Calculated properties

1. CaRu$_{2}$Ge$_{2}$ (space group I4/mmm, tetragonal), As at infinite dilution: r2SCAN (remark: it replaces Ge) enthalpy of solution at saturation -0.05 eV, solute relaxation volume -0.4 Å³ per solute atom
2. ZrAl$_{8}$C$_{7}$ (space group R-3m, rhombohedral), Y at infinite dilution: r2SCAN (remark: it replaces Zr) enthalpy of solution at saturation 0.64 eV, solute relaxation volume 5.6 Å³ per solute atom